Simulation summary

Q: What does HSEsol give for chalcopyrite CuAlS2?
A: The total magnetization is 0.00 μB per formula unit.

Q: What does r2SCAN give for NaCuF3 [Pnma]?
A: The total magnetization is 0.00 μB per formula unit.

Q: What does PBE give for Fe7Co4Ni3 [Pm] (remark: another spin order may be lower)?
A: The total magnetization is 26.17 μB per formula unit.

Q: What does r2SCAN+rVV10 give for RaLa24As23 [P4/nnc]?
A: The total magnetization is 0.00 μB per formula unit.

Task: estimate the r2SCAN+rVV10 result for RbBaPuCl6 [P-31c].
Answer: total magnetization 5.00 μB per formula unit

Task: estimate the HSE06 result for Cs2NaTlW2O8 [P-3m1].
Answer: total magnetization 0.00 μB per formula unit

Task: estimate the r2SCAN result for MoCoNi2 [I4/mmm].
Answer: total magnetization 0.00 μB per formula unit

Q: What does r2SCAN give for Ni4Ge3Si [P21/m]?
A: The total magnetization is 0.00 μB per formula unit.